r²SCAN+rVV10 gives orthorhombic Bi3 Ca1 Rh1 (Amm2) a distance to the convex hull of 121 meV per atom, an E_coh of 3.53 eV per atom, a density of states at the Fermi level of 0.49 per eV per atom, a band-structure Sommerfeld coefficient γ_band of 5.75 mJ/(mol K²), a crystallographic density Dx of 9.35 g/cm3 and a ΔEf with SOC of -0.368 eV per atom. PBEsol predicts that tetragonal Cd1 Hg2 S3 (I-4m2) has a lowest q = 0 optical phonon frequency ν_opt (minus sign if imaginary) of 26.18 cm⁻¹, a directionally averaged linear coefficient of thermal expansion (CTE) at 300 K of 3.031 ppm/K, an average Grüneisen parameter at 300 K of 0.359, a Cp (300 K) of 140.34 J/(mol K) and a S at 298.15 K of 247.38 J/(mol K). r²SCAN+rVV10 predicts that monoclinic As1 Au1 Te1 (Cm) has a distance to the convex hull of 63 meV per atom, an E_coh of 3.12 eV per atom, a density of states at the Fermi level of 0.32 per eV per atom, a band-structure Sommerfeld coefficient γ_band of 2.25 mJ/(mol K²), a crystallographic density Dx of 9.05 g/cm3 and a ΔEf with SOC of 0.006 eV per atom. r2SCAN gives trigonal C1 Mn3 N1 Zn1 (P-3m1) a distance to the convex hull of 70 meV per atom, an E_coh of 4.16 eV per atom, a density of states at the Fermi level of 0.32 per eV per atom, a band-structure Sommerfeld coefficient γ_band of 4.50 mJ/(mol K²) and a crystallographic density Dx of 6.61 g/cm3. r2SCAN predicts that Zn2SnGeN4 (I-4) has a phonon entropy Sph(50 K) of 8.0 J/(mol K), a phonon entropy Sph(100 K) of 36.8 J/(mol K), a phonon entropy Sph(200 K) of 96.8 J/(mol K), a phonon entropy Sph(298 K) of 148.8 J/(mol K), a phonon entropy Sph(600 K) of 265.6 J/(mol K) and a phonon entropy Sph(1000 K) of 362.4 J/(mol K). r²SCAN, harmonic gives orthorhombic In3 O2 Sr7 (Cmmm) an upper bound over lower bound of the lowest forbidden phonon frequency range (DFT-r2SCAN, 1 if there is none) of 1, a r2SCAN zero-point vibrational energy of 23.3 meV per atom and a r²SCAN-calculated S_vib at 298 K of 505 J/(mol K). r²SCAN, harmonic, at constant volume predicts that orthorhombic Se4 Sn1 Sr2 (Ama2) has a CV(298 K) from r2SCAN harmonic phonons of 168.7 J/(mol K). PBEsol predicts that cubic Al1 Co1 Cu1 Nb1 (F-43m) has a lowest q = 0 optical phonon frequency ν_opt (minus sign if imaginary) of 142.0 cm⁻¹, a directionally averaged linear coefficient of thermal expansion (CTE) at 300 K of 9.655 ppm/K, an average Grüneisen parameter at 300 K of 1.937, a Cp (300 K) of 93.28 J/(mol K) and a S at 298.15 K of 121.72 J/(mol K). r2SCAN predicts that tetragonal Al1 Rh5 Ti4 (P4/mmm) has a distance to the convex hull of 43 meV per atom, an E_coh of 5.83 eV per atom, a density of states at the Fermi level of 1.01 per eV per atom, a band-structure Sommerfeld coefficient γ_band of 23.7 mJ/(mol K²) and a crystallographic density Dx of 8.44 g/cm3. PBEsol+DMFT gives VFeNiPt (P4/mmm) (2 + 2 superlattice) a Sommerfeld parameter γ of 20.120 mJ/(mol K²). PBEsol+DMFT gives orthorhombic Al4 Fe1 La1 (Pmma) a Sommerfeld parameter γ of 9.216 mJ/(mol K²). r2SCAN predicts that trigonal Ca4 La1 Sr2 (P3m1) has a distance to the convex hull of 26 meV per atom, an E_coh of 2.24 eV per atom, a density of states at the Fermi level of 0.52 per eV per atom, a band-structure Sommerfeld coefficient γ_band of 8.54 mJ/(mol K²) and a crystallographic density Dx of 2.44 g/cm3. r²SCAN+U gives triclinic Ca1 Co1 O8 P2 Sr1 (P-1) a CV,m at 50 K of 39 J/(mol K), a CV,m at 100 K of 100 J/(mol K), a CV,m at 200 K of 178 J/(mol K), a CV,m at 298 K of 224 J/(mol K), a CV,m at 600 K of 286 J/(mol K) and a CV,m at 1000 K of 308 J/(mol K). r²SCAN, harmonic, at constant volume gives trigonal O6 Sr1 Te1 Ti1 (P-31c) a CV(298 K) from r2SCAN harmonic phonons of 165.6 J/(mol K). r2SCAN predicts that orthorhombic Au2 Ga1 Mg5 (Pbam) has a distance to the convex hull of 39 meV per atom, an E_coh of 2.67 eV per atom, a density of states at the Fermi level of 0.24 per eV per atom, a band-structure Sommerfeld coefficient γ_band of 4.56 mJ/(mol K²), a crystallographic density Dx of 6.56 g/cm3 and a ΔEf with SOC of -0.396 eV per atom. r2SCAN predicts that MgCrN2 (P63/mmc) has a CV,m at 50 K of 1.2 J/(mol K), a CV,m at 100 K of 12.4 J/(mol K), a CV,m at 200 K of 44.0 J/(mol K), a CV,m at 298 K of 65.6 J/(mol K), a CV,m at 600 K of 88.8 J/(mol K) and a CV,m at 1000 K of 95.6 J/(mol K). r2SCAN gives rhombohedral Cd3 Na3 O8 Ru1 (R-3m) a distance to the convex hull of 61 meV per atom, an E_coh of 3.66 eV per atom, a density of states at the Fermi level of 0.27 per eV per atom, a band-structure Sommerfeld coefficient γ_band of 9.4 mJ/(mol K²) and a crystallographic density Dx of 5.23 g/cm3. r²SCAN, harmonic predicts that monoclinic Ca1 La1 N4 (C2) has an upper bound over lower bound of the lowest forbidden phonon frequency range (DFT-r2SCAN, 1 if there is none) of 1.12, a r2SCAN zero-point vibrational energy of 69.6 meV per atom and a r²SCAN-calculated S_vib at 298 K of 132.6 J/(mol K). r2SCAN predicts that ZrTi2As (Cmcm) has a distance to the convex hull of 21 meV per atom, an E_coh of 5.29 eV per atom, a density of states at the Fermi level of 0.66 per eV per atom, a band-structure Sommerfeld coefficient γ_band of 6.24 mJ/(mol K²) and a crystallographic density Dx of 6.10 g/cm3. r2SCAN predicts that monoclinic Ag3 Ba1 Si2 (C2/m) has a distance to the convex hull of 92 meV per atom, an E_coh of 3.50 eV per atom, a density of states at the Fermi level of 0.48 per eV per atom, a band-structure Sommerfeld coefficient γ_band of 6.84 mJ/(mol K²) and a crystallographic density Dx of 6.66 g/cm3. r2SCAN gives quaternary Heusler TiFeCoAl a lowest q = 0 optical phonon frequency ν_opt (minus sign if imaginary) of 285.6 cm⁻¹, a directionally averaged linear coefficient of thermal expansion (CTE) at 300 K of 6.942 ppm/K, an average Grüneisen parameter at 300 K of 1.451, a Cp (300 K) of 86.40 J/(mol K) and a S at 298.15 K of 81.60 J/(mol K). r2SCAN predicts that hexagonal Au1 Ga1 Hf1 (P-6m2) has a distance to the convex hull of 12 meV per atom, an E_coh of 4.78 eV per atom, a density of states at the Fermi level of 0.29 per eV per atom, a band-structure Sommerfeld coefficient γ_band of 2.01 mJ/(mol K²), a crystallographic density Dx of 13.6 g/cm3 and a ΔEf with SOC of -0.607 eV per atom. r2SCAN predicts that monoclinic Ir2 Zr5 (C2/c) has a distance to the convex hull of 82 meV per atom, an E_coh of 6.67 eV per atom, a density of states at the Fermi level of 0.68 per eV per atom, a band-structure Sommerfeld coefficient γ_band of 11.20 mJ/(mol K²), a crystallographic density Dx of 9.22 g/cm3 and a ΔEf with SOC of -0.577 eV per atom. r2SCAN predicts that Nb3V5Ir4B8 (Pm) has a distance to the convex hull of 81 meV per atom, an E_coh of 6.78 eV per atom, a density of states at the Fermi level of 0.51 per eV per atom, a band-structure Sommerfeld coefficient γ_band of 24.2 mJ/(mol K²), a crystallographic density Dx of 10.64 g/cm3 and a ΔEf with SOC of -0.751 eV per atom.